Within phonons alone in r2SCAN, at 300 K, beta-LiAl in Fd-3m, No. 227 is found to have a mean free path of electrons at 300 K in r2SCAN, with any correction for spin-orbit coupling of 15.7 nm and a phonon-limited resistivity at 300 K in r2SCAN, with any correction for spin-orbit coupling of 39.18 μΩ cm.

InTi3N2 in P63/mmc was studied in phonons alone in r2SCAN, at 300 K, where its mean free path of electrons at 300 K in r2SCAN, with any correction for spin-orbit coupling equals 2.7 nm and its phonon-limited resistivity at 300 K in r2SCAN, with any correction for spin-orbit coupling equals 76.73 μΩ cm.

Within phonons alone in r2SCAN, at 300 K, C2 Nb1 Ti1 in R-3m, No. 166 is found to have a mean free path of electrons at 300 K in r2SCAN, with any correction for spin-orbit coupling of 5.6 nm and a phonon-limited resistivity at 300 K of 18.84 μΩ cm.

Ba1 Cd1 in Pm-3m, No. 221 was studied in phonons alone in r2SCAN, at 300 K, where its mean free path of electrons at 300 K in r2SCAN, with any correction for spin-orbit coupling equals 6.3 nm and its phonon-limited resistivity at 300 K equals 26.56 μΩ cm.